Crystal, Space group, Case, Method, Remark, Result
Ni4Co2Ge3, Pnma, -, DFT (r2SCAN), -, compression modulus 183 GPa
Re2V4Si4O25, P-1, -, r2SCAN+rVV10, -, G-modulus 12 GPa; elastic modulus 32 GPa
Sr2ZrO4, Pbam, -, DFT (r2SCAN), -, maximum phonon frequency 631 1/cm; average phonon wavenumber 293 1/cm; Debye temperature Θ_D based on the mean phonon frequency ⟨ω⟩ 563 K; widest phononic band gap 0 1/cm; zero-point energy (ZPE) 54.6 meV per atom; specific isochoric heat capacity c_v at T = 298 K 0.438 J g⁻¹ K⁻¹
amorphous ZrO2 with a Sc3Pt overlayer, -, -, DFT (r2SCAN), a learned potential made the glass; this method failed a lab check: effective work function on HfO₂, effective work function of the metal on the dielectric 3.611 eV
NiCu6, R-3, -, hybrid DFT (HSE06), -, elastic stiffness constant C33 243.3 GPa; elastic stiffness constant C44 43.38 GPa; Poisson's ratio (Voigt–Reuss–Hill average) 0.332; longitudinal sound speed in the polycrystalline material 4.839 km/s; polycrystalline shear wave velocity 2.426 km/s; Debye temperature from elastic wave velocities 356.8 K
CuRhTi, C2/c, -, DFT (r2SCAN), -, Ti 3d partial density of states at the Fermi level per eV per Ti atom 0.66; Rh 4d partial density of states at the Fermi level per eV per Rh atom 0.18; Cu 3d partial density of states at the Fermi level per eV per Cu atom 0.069
LaMg2Cu, Cmcm, -, DFT (r2SCAN), -, magnitude of the Mg quadrupole coupling constant 2.70 MHz; Mg NQR frequency ν_NQR (highest line) 0.738 MHz; V_zz(Cu) 6.54 ×10²¹ V/m²; asymmetry parameter of the electric field gradient at Cu 0.01; magnitude of the Cu quadrupole coupling constant 34.8 MHz; Cu NQR frequency ν_NQR (highest line) 17.4 MHz
Ni4AgS8, F-43m, -, DFT (r2SCAN), -, local magnetic moment on Ni 0.17 Bohr magnetons
CdZnSeS, P3m1, -, DFT (r2SCAN), -, "rms thermal displacement of S atoms parallel to c at 298 K 0.104 Å; root mean square atomic displacement (S, ⊥ c, 298 K) 0.115 Å"
MnNa2I6, Fm-3m, -, HSEsol, -, magnetic moment per atom 0.34 Bohr magnetons per atom
Co(HSeO3)2·2H2O, P21/c, -, r2SCAN+U+rVV10, -, rms vibrational amplitude of cobalt along a single axis at T = 0 K 0.045 Å; rms vibrational amplitude of hydrogen along a single axis at T = 0 K 0.135 Å; rms vibrational amplitude of selenium along a single axis at T = 0 K 0.043 Å; rms vibrational amplitude of oxygen along a single axis at T = 0 K 0.069 Å
Sn2PtFeTa2, I-42d, "H interstitial defect, in the growth environment that most promotes this defect", r2SCAN with HSE06 band edges, -, formation energy at the VBM for charge state +1 0.39 eV; formation energy at the VBM for charge state -1 2.70 eV
Ga2AgSc, Fm-3m, -, DFT-PBEsol, without LO-TO splitting, highest optical phonon frequency at Γ 219 1/cm
WLu2O6, P212121, "O self-interstitial, in the growth environment that most promotes this defect", r2SCAN with HSE06 band edges, -, midgap formation energy 2.29 eV
TaRu7, Fm-3m, -, PET-MAD-S 1.6 (machine-learned potential), -, E_form -0.02 eV atom⁻¹
Sr6Sb3O2, I4/mmm, -, r2SCAN+rVV10, -, maximum ρλ over the transport axes 122 ×10⁻¹⁶ Ω m²
SnCa2P, Cmcm, -, r2SCAN+rVV10, -, average imaginary part of the interband relative permittivity (800–2500 nm) 10
Bi2OSe2, C2/m, -, phonons at Γ and the response to a field (r2SCAN+rVV10), -, AMSET input static dielectric constant ε_0 32.8; effective polar optical phonon energy 25 meV
stannite Cu2CdSnS4, I-42m, In on Cd's site, r2SCAN with HSE06 band edges, -, E(+1/0) - E_VBM 1.05 eV; donor ionization energy (+1/0) 0.01 eV
Cr3Mn, P4/mmm, -, DFT (r2SCAN), -, first-neighbor distance r(Cr–Cr) 2.60 Å; first-neighbor distance r(Cr–Mn) 2.60 Å
AlGeP, P3m1, -, PET-OMat-S (machine-learned potential), -, "elastic stiffness constant C44 41.34 GPa; Poisson's ratio (Voigt–Reuss–Hill average) 0.236; theoretical Vickers hardness (H_v, empirical model) 6.984 GPa; longitudinal sound speed in the polycrystalline material 6.364 km/s; polycrystalline shear wave velocity 3.740 km/s; Debye temperature from elastic wave velocities 441.4 K"
Li10B14O25Cl2, F23, -, r2SCAN shifted to the HSE06 gap, -, static index of refraction (electronic only) 1.62; optical dielectric constant 2.63; real refractive index (589 nm) 1.63; Abbe number V_d 91; lowest photon energy with direct absorption coefficient α_dir ≥ 1 μm⁻¹ 8.37 eV; theoretical absorption onset relative to the band gap 0.07 eV
Sc2BaSe4, Cmcm, -, r2SCAN+rVV10 shifted to the HSE06 gap, -, static index of refraction (electronic only) 2.71; optical dielectric constant 7.34; real refractive index (589 nm) 3.05; long-wavelength refractive-index anisotropy 0.092; optical birefringence at 589 nm 0.145; lowest photon energy with direct absorption coefficient α_dir ≥ 1 μm⁻¹ 1.98 eV
Ca3GeO, Imma, -, MACE-MPA-0+D3(BJ) (machine-learned potential), without LO-TO splitting, highest optical phonon frequency at Γ 362 1/cm
InCa3N3, Cmcm, absolute temperature 300 K, DFT (r2SCAN), -, phonon thermal conductivity in the a direction inside one 100 nm grain 3.2 W m-1 K-1; b-axis κ_ph within one 100 nm crystallite 2.8 W m-1 K-1; phonon thermal conductivity in the c direction inside one 100 nm grain 3.7 W m-1 K-1
amorphous Al2O3 with a Mg3Ti overlayer, -, -, DFT (r2SCAN), a learned potential made the glass, work function of the metal surface exposed by separating the interface 3.41 eV
Cu3Ti, Pm-3m, -, r2SCAN+rVV10, -, DOS near E_F (about ±0.4 eV) 1.083 states/eV per atom; spin polarisation of the electronic states near the Fermi level 31.35 %; largest on-site spin moment 0.931 Bohr magnetons
FeCrHf, Imma, -, DFT (r2SCAN), -, interband part of Im ε(ω) at a photon energy of 3 eV 18; interband part of Im ε(ω) at a photon energy of 5 eV 8.7
CuRaSi2O6, I4/mmm, -, DFT (r2SCAN), -, mean atomic volume 14.4 Å³ per atom
InCdPS, R3m, -, r2SCAN+rVV10, -, average Bader charge of Cd 0.84 e; average Bader charge of In 1.05 e; average Bader charge of P -0.94 e; average Bader charge of S -0.96 e
PdPrKO3, C2/m, holes, hybrid DFT (HSE06), -, maximum power factor per unit relaxation time (PF/τ) at 300 K 24 ×10¹⁰ W/(m K² s); maximum power factor per unit relaxation time (PF/τ) at 600 K 33 ×10¹⁰ W/(m K² s); maximum power factor per unit relaxation time (PF/τ) at 900 K 39 ×10¹⁰ W/(m K² s)
TaCuAg2Te4, P-42m, -, r2SCAN+rVV10, -, "r2SCAN phonon thermal conductivity in the a direction at 300 K from Boltzmann transport theory 2.57 W m-1 K-1; phonon thermal conductivity along b at 300 K from r²SCAN Boltzmann transport calculations 2.57 W m-1 K-1; κ_ph ∥ c (300 K, BTE, r2SCAN) 3.39 W m-1 K-1; Λ_50 at 300 K (phonon BTE, r2SCAN) 118.0 nm; average lattice thermal conductivity κ_L at 300 K without isotope scattering (Boltzmann transport equation, r2SCAN) 2.86 W m-1 K-1; four-phonon contribution to the total scattering rate of heat-carrying phonons at 300 K (BTE, r2SCAN) 17.0 %"